Computed values

r2SCAN, intrinsic part, bands filled at 300 K predicts that monoclinic Ba₄Mg (#12) (remark: without its moments) has a spin Hall conductivity (r2SCAN) of 308 ħ/e S/cm and a r²SCAN intrinsic SHC for a spin current polarized along its flow direction of 155 ħ/e S/cm.